Y4AsTeSe2 (space group P2/m); r2SCAN+rVV10; elastic tensor component C46: 26.4 GPa
CuS2O7 (space group P-1); DFT (r2SCAN); elastic tensor component C44: 20.0 GPa; elastic tensor component C55: 28.7 GPa; elastic tensor component C66: 20.9 GPa; elastic tensor component C14: -6.4 GPa; elastic tensor component C15: -11.6 GPa; elastic tensor component C16: 5.2 GPa
Mg2In2Se5 (space group P-3m1, no. 164); r2SCAN+rVV10; elastic tensor component C11: 80.3 GPa; elastic tensor component C12: 33.7 GPa; elastic tensor component C13: 16.7 GPa; elastic tensor component C33: 55.0 GPa; elastic tensor component C44: 11.6 GPa; elastic tensor component C14: 3.7 GPa
Mn2RhPd (space group Cmmm, no. 65); DFT (r2SCAN); elastic tensor component C44: 113 GPa; elastic tensor component C55: 65.7 GPa; elastic tensor component C66: 111 GPa
VRhAs (space group Pnma); DFT (r2SCAN); elastic tensor component C11: 236 GPa; elastic tensor component C12: 114 GPa; elastic tensor component C13: 111 GPa; elastic tensor component C22: 281 GPa; elastic tensor component C23: 128 GPa; elastic tensor component C33: 328 GPa
Y2Ag7Al3 (space group P2/m, no. 10); DFT (r2SCAN); elastic tensor component C11: 153 GPa; elastic tensor component C12: 67.5 GPa; elastic tensor component C13: 64.8 GPa; elastic tensor component C22: 182 GPa; elastic tensor component C23: 62.3 GPa; elastic tensor component C33: 154 GPa
spinel CuRh2S4 (space group Fd-3m, no. 227); DFT (r2SCAN); elastic tensor component C11: 180 GPa; elastic tensor component C12: 90.4 GPa; elastic tensor component C44: 31.5 GPa
C9H12N4O (space group P2_1, no. 4); r2SCAN+rVV10; elastic tensor component C11: 25.7 GPa; elastic tensor component C12: 11.6 GPa; elastic tensor component C13: 10.3 GPa; elastic tensor component C22: 18.9 GPa; elastic tensor component C23: 9.6 GPa; elastic tensor component C33: 16.7 GPa